Calculated properties

PBEsol+DMFT at 600 K with J = 0.85 eV and a fixed double counting, paramagnetic gives orthorhombic Zr-Cr-Ga compound Zr₃Cr₂Ga₆ [Pmmn] (j: 0.85, double counting: fixed, bands: pbesol, kelvin: 600) an Eg (DMFT, paramagnetic) of 0.0 eV, a max. long-lived local moment mz (DMFT, PM phase) of 3.05 μ_B and a max. local √⟨m_z²⟩ (DMFT) of 3.463 μ_B.